## Bi2CuCa in P4/nmm, #129
r2SCAN+rVV10 results
unit-cell volume: 202.2 Å³
number of formula units Z: 2

## WTiZrSnS8 in P-1
HSE06 results
unit-cell volume (Z = 1): 265.7 Å³
volume per atom: 22.14 Å³